{"formula": "BaMgO₂", "sg": "#129", "xc": "r2SCAN", "effective mass of electrons [m_0]": 0.52}
{"formula": "Ba₃Ir(CN)₃", "sg": "#176", "xc": "r2SCAN", "effective mass of electrons [m_0]": 0.64}